Computed values

* Rh4Ir4Pt (space group I4/mmm, No. 139): DFT-r2SCAN Ir–Ir nearest-neighbor distance 2.67 angstrom, distance between the nearest rhodium and iridium atoms 2.69 angstrom, distance between the nearest rhodium and platinum atoms 2.71 angstrom
* Ti3Ni2Al3 (space group P-62m, No. 189): DFT-r2SCAN distance between the nearest titanium and nickel atoms 2.52 angstrom, distance between the nearest nickel and aluminum atoms 2.63 angstrom
* SrNi2(PO4)2 (space group R-3, No. 148): r2SCAN+U distance between the nearest phosphorus and oxygen atoms 1.51 angstrom, distance between the nearest nickel and oxygen atoms 2.05 angstrom, distance between the nearest strontium and oxygen atoms 2.79 angstrom
* HoFe5P3 (space group Pnma): DFT-r2SCAN distance between the nearest iron and phosphorus atoms 2.27 angstrom, distance between the nearest holmium and phosphorus atoms 2.81 angstrom
* Zr3NiPdAuAl3 (space group P-6, No. 174): DFT-r2SCAN distance between the nearest nickel and aluminum atoms 2.54 angstrom, distance between the nearest palladium and aluminum atoms 2.63 angstrom, distance between the nearest gold and aluminum atoms 2.65 angstrom, distance between the nearest zirconium and nickel atoms 2.71 angstrom
* CePtAl (space group Pnma, No. 62): DFT-r2SCAN distance between the nearest platinum and aluminum atoms 2.62 angstrom, distance between the nearest cerium and platinum atoms 2.92 angstrom
* La12RhIr6 (space group R-3, No. 148): DFT-r2SCAN distance between the nearest lanthanum and iridium atoms 2.80 angstrom, distance between the nearest lanthanum and rhodium atoms 2.84 angstrom
* Au5AlSn (space group C2/c): DFT-r2SCAN distance between the nearest gold and aluminum atoms 2.58 angstrom, distance between the nearest gold and tin atoms 2.72 angstrom
* Pd2In2Sn (space group Pmmn, No. 59): DFT-r2SCAN distance between the nearest palladium and indium atoms 2.76 angstrom, distance between the nearest palladium and tin atoms 2.77 angstrom
* ZrTiIr (space group Imma, No. 74): DFT-r2SCAN distance between the nearest titanium and iridium atoms 2.62 angstrom, distance between the nearest zirconium and iridium atoms 2.95 angstrom
* Na2Zn2Si2O7 (space group Ama2, No. 40): DFT-r2SCAN distance between the nearest silicon and oxygen atoms 1.61 angstrom, distance between the nearest zinc and oxygen atoms 1.89 angstrom, distance between the nearest sodium and oxygen atoms 2.32 angstrom
* Eu3Sc2Sb3O14 (space group Cm): DFT-r2SCAN distance between the nearest antimony and oxygen atoms 1.94 angstrom, distance between the nearest scandium and oxygen atoms 1.99 angstrom, distance between the nearest europium and oxygen atoms 2.37 angstrom